Calculated properties

With r²SCAN, we obtain for MnSO4 [Imma] a unit cell volume of 989.3 Å³ and a number of atoms in the cell of 72.

Calculations on SnPbSeTe [Pmm2] with r²SCAN yield a unit cell volume of 129.8 Å³ and a number of formula units Z of 1.

Calculations on MgIr3 [Imm2] with r²SCAN yield a unit cell volume (8 atoms) of 115.1 Å³.

Calculations on V3MoP4 [P-6m2] with r²SCAN yield a unit cell volume of 110.2 Å³ and a number of atoms in the cell of 8.

Calculations on Nb3HC2O [P-3m1] with r²SCAN yield a unit cell volume of 152.6 Å³, a number of formula units Z of 2 and a volume per atom of 10.90 Å³.

Calculations on SrMgNI [P-3m1] with PET-MAD-S 1.6 (machine-learned potential) yield a unit cell volume of 176.0 Å³ and a number of atoms in the cell of 8.

Calculations on Sc3Rh2Al [P4/mmm] with GGA-PBEsol yield a unit cell volume (6 atoms) of 102.4 Å³.

Calculations on Cs2Cu2TiTe4 [P4_2/mcm] with GGA-PBE yield a unit cell volume (18 atoms) of 606.4 Å³ and a volume per atom of 33.69 Å³.

Calculations on LaAg2In [Fm-3m] with GGA-PBEsol yield a unit cell volume of 359.2 Å³ and a number of atoms in the cell of 16.

With PET-OMat-S (machine-learned potential), we obtain for AlN [P42/mnm] a unit cell volume of 88.59 Å³ and a number of atoms in the cell of 8.

Calculations on InOsO4 [I41md] with HSE06 yield a unit cell volume of 282.5 Å³ and a number of atoms in the cell of 24.

With PET-MAD-S 1.6 (machine-learned potential), we obtain for CsRbCd2F6 [Fm-3m] a unit cell volume of 701.0 Å³ and a number of atoms in the cell of 40.